{"formula": "cubic titanium tetrabromide", "experimental value": "formation enthalpy = -619.6 kJ/mol (298 K)", "xc": "rVV10", "formation energy from the elements [eV per atom]": -1.17}
{"formula": "MgScAlO4", "sg": "R3m", "xc": "r²SCAN+rVV10", "formation energy from the elements [eV per atom]": -3.42}
{"formula": "SrZnAsBr", "sg": "R-3m", "xc": "r²SCAN+rVV10", "formation energy from the elements [eV per atom]": -1.37}
{"formula": "Ti8C4O3N", "sg": "R-3m", "xc": "DFT (r2SCAN)", "formation energy from the elements [eV per atom]": -1.85}
{"formula": "MgCd4S4Te", "sg": "I-4m2", "xc": "WC", "remark": "doubtful: it includes the strain energy of another functional's geometry", "formation energy from the elements [eV per atom]": -0.70}
{"formula": "KAgPb2I6", "sg": "R3", "xc": "r²SCAN+rVV10", "formation energy from the elements [eV per atom]": -0.78}
{"formula": "NbPd4Au", "sg": "C2/m", "xc": "DFT (r2SCAN)", "formation energy from the elements [eV per atom]": -0.27}
{"formula": "AgAuS2", "sg": "P21/c", "xc": "DFT-PBEsol", "formation energy from the elements [eV per atom]": -0.09}
{"formula": "double perovskite Ba2ZnUO6", "xc": "DFT (r2SCAN)", "formation energy from the elements [eV per atom]": -3.02}
{"formula": "Ti2AsF", "sg": "Pc", "xc": "r²SCAN+rVV10", "formation energy from the elements [eV per atom]": -1.83}
{"formula": "La2AlSi2", "sg": "Immm", "xc": "DFT (r2SCAN)", "formation energy from the elements [eV per atom]": -0.69}
{"formula": "Sr4SnAs", "sg": "Cmcm", "xc": "OFR2", "formation energy from the elements [eV per atom]": -0.75}